DFT results

BaClI [C2/m]
functional: r2SCAN+rVV10
effective mass of electrons: 0.97 mₑ

film of rhombohedral RbNdSe₂(101̄4) on rhombohedral Al₂O₃(112̄3)
functional: r2SCAN+rVV10 with HSE06 band edges
remark: 4f levels left out
VBO (RbNdSe₂ relative to Al₂O₃): 2.32 eV
CBO (RbNdSe₂ relative to Al₂O₃): -3.37 eV

kesterite-type Ag₂ZnGeS₄
functional: r2SCAN
second-order elastic constant C11: 86.1 GPa
second-order elastic constant C12: 58.9 GPa
second-order elastic constant C13: 57.1 GPa
second-order elastic constant C33: 75.3 GPa
second-order elastic constant C44: 21.8 GPa
second-order elastic constant C66: 30.4 GPa

Ca2SnRuO6 [P21/c]
functional: r2SCAN
Ru–O nearest-neighbor distance: 1.97 angstrom
Sn–O nearest-neighbor distance: 2.05 angstrom
Ca–O nearest-neighbor distance: 2.30 angstrom

Pb₂SnGeS₅ [Cmc2₁]
functional: r2SCAN+rVV10
electron occupation of the 4s subshell per germanium atom: 1.3
occupied Ge 4s band centre relative to EF: -10.55 eV
electron occupation of the 4p subshell per germanium atom: 2.2
electron occupation of the 3p subshell per sulfur atom: 4.6
occupied S 3p band centre relative to EF: -3.03 eV

CsLiCeSe₃ [P2₁/m]
functional: r2SCAN+rVV10
average QTAIM charge of Cs: 0.81 e
average QTAIM charge of Li: 0.87 e
average QTAIM charge of Ce: 1.85 e
average QTAIM charge of Se: -1.17 e

Hf2NiAl3 [P63/mmc]
functional: r2SCAN
average interband contribution to Im(ε) in the 800–2500 nm range: 33

ML WSSe (S side down) supported on Rh(111)
functional: r2SCAN+rVV10
unrelaxed work of separation W_sep: 1.41 J m-2
interface distance d: 2.23 angstrom
contact work function: 5.22 eV
vacuum-level shift ΔE_vac upon sheet adsorption: -1.12 eV

Sr₃AsN [Pnma]
functional: r2SCAN+rVV10
distance to the convex hull: 0.0 meV atom⁻¹
atomization energy per atom: 3.88 eV atom⁻¹
mass density: 4.49 g/cm³

Zr₂TiO₆ [P4₂/mnm]
functional: r2SCAN
band center of the strongest IR absorption: 169 cm⁻¹
intensity of the strongest IR band: 5947 km/mol
summed IR intensity ΣI_IR: 16599 km/mol
highest polar longitudinal optical phonon frequency: 761 cm⁻¹

SrAuAl [P4/nmm]
functional: r2SCAN
Sr 4d partial density of states at the Fermi level per eV per Sr atom: 0.64
Au 5d partial density of states at the Fermi level per eV per Au atom: 0.073
Al 3p partial density of states at the Fermi level per eV per Al atom: 0.54

V₂Pd₂Pt [Cmmm]
functional: r2SCAN
remark: The state that began with all its spins parallel has lost its moments, and lies 65 meV per spin above this order in r2SCAN, which is far less than parallel spins do in the model. So its spins don't follow the model, and none of these values can be relied on
mean-field ordering temperature: 456 K
Weiss temperature θW: -1080 K

AlW₂MoO₈ [P2/c]
functional: r2SCAN+U
second-order elastic constant C46: 0.7 GPa

Hf₂ZrAl₃ [Cmmm], at the lattice parameters of Hf₂ZrIn₃
functional: r2SCAN
⟨dNN⟩: 3.098 angstrom
mean distance between the aluminum site and the 12 closest atoms: 3.123 angstrom

K₄Ge(P₂S₆)₂(111̄) slab [C2/c], S-terminated, with half a layer of K, S, S and K beneath
functional: r2SCAN+rVV10
γ_surf: 0.21 J m-2

Y₂Ni₄ZnGe₃ [P4̄m2]
functional: r2SCAN
intensity reflection coefficient at 450 nm: 43 %
intensity reflection coefficient at 550 nm: 50 %
intensity reflection coefficient at 633 nm: 54 %
intensity reflection coefficient at 650 nm: 54 %